Computed values

Compound & Space group & Functional & Result \\
\hline
tetragonal rubidium nickel chloride Rb4Ni3Cl10 & I4/mmm & DFT (r2SCAN) & unit cell volume 833.0 Å³; number of atoms in the cell 34 \\
monoclinic Zr8C3N2 & C2/m & DFT (r2SCAN) & unit cell volume (Z = 2) 407.2 Å³ \\
tetragonal LiTmO2 (lithium thulium oxide) & I41/amd & DFT (r2SCAN) & unit cell volume (16 atoms) 192.2 Å³ \\
orthorhombic Ca-Y-Pt-Ga compound CaYPt2Ga & Imm2 & DFT (r2SCAN) & unit cell volume (10 atoms) 208.1 Å³ \\
YAg2B2C & I4/mmm & PET-OMat-S (machine-learned potential) & unit cell volume 165.8 Å³; number of formula units Z 2 \\
Os4Hg3Si3 & C2/m & DFT (LDA) & unit cell volume 331.1 Å³; number of formula units Z 2 \\
orthorhombic Y2Hf2O7 (yttrium hafnate) & Cmmm & hybrid DFT (HSE06) & unit cell volume 280.5 Å³; number of atoms in the cell 22 \\
TaCo4Ge5 & P4/mmm & DFT-PBEsol & unit cell volume (Z = 1) 127.7 Å³ \\
trigonal MgCl2 (anhydrous magnesium chloride) & P-31m & DFT (r2SCAN) & unit cell volume 191.2 Å³; number of formula units Z 3 \\
monoclinic InB4N3As2 & Cm & rev-vdW-DF2 & unit cell volume (20 atoms) 277.3 Å³ \\
tetragonal SbOBr (antimonyl bromide) & P4/nmm & DFT (LDA) & unit cell volume (Z = 2) 113.1 Å³ \\
monoclinic Ta-Mo-W compound TaMoW2 & P2/m & DFT (r2SCAN) & unit cell volume 65.00 Å³; number of atoms in the cell 4; volume per atom 16.25 Å³ \\
hexagonal Mn-Ta compound Mn5Ta & P-62m & DFT-PBEsol & unit cell volume 70.76 Å³; number of atoms in the cell 6 \\
rhombohedral In5PBi2Sb2 & R3m & DFT-PBEsol & unit cell volume (hexagonal axes, 30 atoms) 1018 Å³ \\
Tl6Ti2O6S & Pmmn & r²SCAN+rVV10 & unit cell volume 657.9 Å³; number of atoms in the cell 30 \\
tetragonal Co-Al-Ga compound Co2AlGa & P4/mmm & DFT (LDA) & unit cell volume 44.12 Å³; number of formula units Z 1; volume per atom 11.03 Å³ \\